With r²SCAN, we obtain for monoclinic BaSrMgSi₂O₇ (P2₁) (remark: signs depend on the cell's orientation) a linear electro-optic coefficient r43 of -0.50 pm/V, a linear electro-optic coefficient r32 of -0.34 pm/V, a linear electro-optic coefficient r63 of 0.30 pm/V, a linear electro-optic coefficient r52 of 0.28 pm/V, a linear electro-optic coefficient r41 of 0.17 pm/V and a linear electro-optic coefficient r22 of 0.12 pm/V.

Calculations on BiInS3 (Ama2) with r2SCAN and r2SCAN+rVV10 (remark: signs depend on the cell's orientation) yield a linear electro-optic coefficient r33 of 8.49 pm/V, a linear electro-optic coefficient r51 of -5.85 pm/V, a linear electro-optic coefficient r13 of -4.11 pm/V, a linear electro-optic coefficient r23 of -1.95 pm/V and a linear electro-optic coefficient r42 of 0.37 pm/V.

With r2SCAN and r2SCAN+rVV10, we obtain for Sr2ZnSbAs (Cmc21) (remark: signs depend on the cell's orientation) a linear electro-optic coefficient r51 of -1.46 pm/V, a linear electro-optic coefficient r23 of -1.04 pm/V, a linear electro-optic coefficient r13 of -0.82 pm/V, a linear electro-optic coefficient r33 of -0.20 pm/V and a linear electro-optic coefficient r42 of 0.10 pm/V.

With r²SCAN, we obtain for CaY4S7 (Cm) (remark: signs depend on the cell's orientation) a linear electro-optic coefficient r13 of -2.89 pm/V, a linear electro-optic coefficient r33 of 2.74 pm/V, a linear electro-optic coefficient r53 of -2.44 pm/V, a linear electro-optic coefficient r23 of 1.53 pm/V, a linear electro-optic coefficient r51 of -1.48 pm/V and a linear electro-optic coefficient r11 of -1.32 pm/V.

With r²SCAN, we obtain for LaNiBi (F-43m) (remark: signs depend on the cell's orientation) a linear electro-optic coefficient r41 of 3.16 pm/V.

Calculations on monoclinic CaAsP (C2) with r²SCAN (remark: signs depend on the cell's orientation) yield a linear electro-optic coefficient r43 of -0.14 pm/V and a linear electro-optic coefficient r52 of 0.12 pm/V.

Calculations on monoclinic BiVO₄ (C2) with r²SCAN (remark: signs depend on the cell's orientation) yield a linear electro-optic coefficient r43 of 10.1 pm/V, a linear electro-optic coefficient r41 of 6.55 pm/V, a linear electro-optic coefficient r22 of 4.24 pm/V, a linear electro-optic coefficient r32 of 3.84 pm/V, a linear electro-optic coefficient r52 of 1.05 pm/V and a linear electro-optic coefficient r12 of 0.83 pm/V.

With r²SCAN, we obtain for hexagonal La₃ZnAlS₇ (P6₃) (remark: signs depend on the cell's orientation) a linear electro-optic coefficient r33 of 0.80 pm/V, a linear electro-optic coefficient r13 of -0.69 pm/V, a linear electro-optic coefficient r51 of 0.33 pm/V and a linear electro-optic coefficient r41 of -0.16 pm/V.

With r²SCAN, we obtain for tetragonal AgMgVO₄ (I4̄) (remark: signs depend on the cell's orientation) a linear electro-optic coefficient r13 of 4.04 pm/V, a linear electro-optic coefficient r41 of 1.74 pm/V, a linear electro-optic coefficient r51 of 1.04 pm/V and a linear electro-optic coefficient r63 of 0.65 pm/V.

Calculations on hexagonal SrSnSi₃O₉ (P6̄c2) with r²SCAN (remark: signs depend on the cell's orientation) yield a linear electro-optic coefficient r22 of -0.85 pm/V.

Calculations on tetragonal KNa₂CuO₂ (I4mm) with r²SCAN (remark: signs depend on the cell's orientation) yield a linear electro-optic coefficient r33 of -1.37 pm/V, a linear electro-optic coefficient r51 of 0.34 pm/V and a linear electro-optic coefficient r13 of -0.16 pm/V.

Calculations on monoclinic MgBe₂Se₃ (Cc) with r²SCAN (remark: signs depend on the cell's orientation) yield a linear electro-optic coefficient r13 of 0.08 pm/V, a linear electro-optic coefficient r31 of -0.07 pm/V, a linear electro-optic coefficient r23 of 0.05 pm/V and a linear electro-optic coefficient r53 of 0.03 pm/V.

Calculations on AgGaTeS (Cc) with r2SCAN and r2SCAN+rVV10 (remark: signs depend on the cell's orientation) yield a linear electro-optic coefficient r42 of -4.72 pm/V, a linear electro-optic coefficient r51 of 4.55 pm/V, a linear electro-optic coefficient r23 of -4.43 pm/V, a linear electro-optic coefficient r13 of 4.11 pm/V, a linear electro-optic coefficient r53 of 2.56 pm/V and a linear electro-optic coefficient r31 of 1.85 pm/V.

Calculations on triclinic Bi₃W₂SbO₁₂ (P1) with r²SCAN (remark: signs depend on the cell's orientation) yield a linear electro-optic coefficient r22 of -14.3 pm/V, a linear electro-optic coefficient r12 of -11.7 pm/V, a linear electro-optic coefficient r43 of -9.98 pm/V, a linear electro-optic coefficient r32 of -9.67 pm/V, a linear electro-optic coefficient r61 of -9.46 pm/V and a linear electro-optic coefficient r33 of 5.47 pm/V.

Calculations on monoclinic Ga₂Se₃ with r²SCAN (remark: signs depend on the cell's orientation) yield a linear electro-optic coefficient r13 of 2.20 pm/V, a linear electro-optic coefficient r51 of 1.99 pm/V, a linear electro-optic coefficient r31 of 0.32 pm/V and a linear electro-optic coefficient r53 of -0.20 pm/V.

Calculations on Mo3Se4S2 (P3m1) with r2SCAN and r2SCAN+rVV10 (remark: signs depend on the cell's orientation) yield a linear electro-optic coefficient r33 of 1.34 pm/V, a linear electro-optic coefficient r51 of -0.22 pm/V, a linear electro-optic coefficient r22 of 0.14 pm/V and a linear electro-optic coefficient r13 of -0.07 pm/V.